First-principles data

V2WCo9 (R3m) | r2SCAN meta-GGA | absolute value of the spin moment μ$_S$ at the V site (SOC included) 1.04 μB | absolute value of the spin moment μ$_S$ at the W site (SOC included) 0.31 μB | net μ$_{spin}$ (SOC) 4.81 μB per formula unit
CuSbSnS4 (Imma) | HSE06 hybrid DFT (remark: doubtful: the average over energy may be far from the value at the Fermi level itself, and can even change the other way) | density of states within about 0.4 eV of the Fermi energy 0.119 states/eV per atom